Crystal  Space group  Method  Field gradient Vzz (Rb) [×10²¹ V/m²]  Field gradient's asymmetry (Rb)  Quadrupole coupling size (Rb) [MHz]  Highest NQR line (Rb) [MHz]  Field gradient Vzz (Li) [×10²¹ V/m²]  Field gradient's asymmetry (Li)
orthorhombic GaLiRb2As2  Ibam  r2SCAN+rVV10  -1.91  0.21  6.17  3.11  0.12  0.47